Measured properties

In the laboratory, Nb5Si3 (β, W5Si3 type, I4/mcm, Z = 4) shows a unit cell volume of 507 Å³.